First-principles data

We ran DFT-LDA on VNa₃O₄ [I-42m, No. 121] and found that its conventional cell volume is 224.5 Å³, its number of atoms in the cell is 16 and its volume per atom is 14.03 Å³.